formula; symmetry; case; functional; result
Al2Ga4Au3; P-3m1; (10-12) surface plane; r2SCAN meta-GGA; surface energy 0.9 J/m^2
Sn3Pt2Mg; P42/mcm; -; r2SCAN meta-GGA; "elastic shear modulus 36 GPa; modulus of elasticity in tension 98 GPa"